DFT results

Calculations on MgCd₂SeSTe (space group Cm) with PBEsol yield a volume of the unit cell of 338.4 Å³ and a number of formula units Z of 2.
Calculations on HfIr₃Rh₃As₄ (space group Amm2) with MACE-MPA-0 (machine-learned potential) yield a cell volume (Z = 2) of 349.5 Å³.
Calculations on NbW₃ (space group Immm) with PET-OMAD-S (machine-learned potential) yield a unit cell volume of 128.8 Å³ and a number of formula units Z of 2.
With rVV10, we obtain for NbMoTe₄ (space group P2₁/m) a cell volume (12 atoms) of 325.4 Å³ and a volume per atom of 27.12 Å³.
With SevenNet-l3i5 (machine-learned potential), we obtain for TaNi₂Al₃ (space group P4/mmm) a cell volume V of 80.98 Å³, a number of formula units Z of 1 and a volume per atom of 13.50 Å³.
With PET-OMAD-S (machine-learned potential), we obtain for VW₃ (space group Immm) a unit cell volume (8 atoms) of 120.3 Å³.
With r2SCAN, we obtain for Cs3BiO4 (space group P-1) a volume of the conventional unit cell (Z = 2) of 384.5 Å³.
Calculations on ordered CdSe₀.₂Te₀.₈ (space group Cm) with PBE+D4 yield a unit cell volume of 673.9 Å³ and a number of atoms in the cell of 20.
With r2SCAN, we obtain for ZrNbSi₂ (space group P4/mbm) a volume of the unit cell of 532.2 Å³ and a number of formula units Z of 8.
Calculations on silver(I,III) oxide (AgO) (space group P2₁/c) with r2SCAN yield a cell volume V of 108.4 Å³, a number of atoms in the cell of 8 and a volume per atom of 13.55 Å³.
Calculations on GdOs₂Al₂B (space group P4/mmm) with r2SCAN yield a unit cell volume (Z = 1) of 96.60 Å³ and a volume per atom of 16.10 Å³.
With r2SCAN+rVV10, we obtain for LiVCl2F4 (space group I4/mmm) a conventional cell volume (Z = 2) of 270.1 Å³.
With HSE06, we obtain for Ca₂Bi₂O₇ (space group Imma) a volume of the unit cell of 619.9 Å³ and a number of atoms in the cell of 44.
Calculations on hexagonal close-packed titanium with LDA yield a volume of the unit cell (2 atoms) of 32.44 Å³.
With PET-OMat-S (machine-learned potential), we obtain for FeCoNiPt (space group Imm2) a unit cell volume of 198.0 Å³, a number of formula units Z of 4 and a volume per atom of 12.37 Å³.
With MS-PBEl, we obtain for Ni₆AlSi (space group P4/mmm) a unit cell volume of 85.39 Å³ and a number of atoms in the cell of 8.